First-principles data

[r²SCAN] tetragonal FeNdSi (P4/nmm, tetragonal): unit-cell volume (Z = 2) = 118.0 Å³
[r²SCAN] cubic PdFe15 (Pm-3m, cubic): unit cell volume = 191.4 Å³, number of atoms in the cell = 16
[r²SCAN] CaMgGe2S6 (C2/c): cell volume (Z = 4) = 907.6 Å³
[r²SCAN] orthorhombic ordered Ta0.375Nb0.625 (Pmmm, orthorhombic): cell volume V = 144.2 Å³, number of atoms in the cell = 8, volume per atom = 18.03 Å³
[MACE-MPA-0 (machine-learned potential)] monoclinic VZr5 (C2/m, monoclinic): cell volume (12 atoms) = 261.0 Å³, volume per atom = 21.75 Å³
[r²SCAN] monoclinic InAu (Cm, monoclinic): unit-cell volume (Z = 6) = 258.4 Å³
[PET-OMAD-S (machine-learned potential)] alpha-B2O3 (P3121): volume of the unit cell = 136.6 Å³, number of atoms in the cell = 15
[GFN1-xTB (tight binding)] IrCoNi2Si4 (Pm) (remark: doubtful: it relaxed to a cell whose proportions differ from the given one's by over 8%): volume of the unit cell = 110.1 Å³, number of atoms in the cell = 8
[PBEsol] tetragonal Ge4Si (I-4m2, tetragonal): unit-cell volume = 443.6 Å³, number of formula units Z = 4, volume per atom = 22.18 Å³
[r2SCAN+rVV10] Na4MgHgF8 (P-1): cell volume V = 188.2 Å³, number of atoms in the cell = 14
[r²SCAN] tetragonal Ni2CoMn3 (P4/mmm, tetragonal): unit-cell volume = 72.90 Å³, number of atoms in the cell = 6
[PBEsol] orthorhombic LuLa3 (Imm2, orthorhombic): unit-cell volume (8 atoms) = 263.5 Å³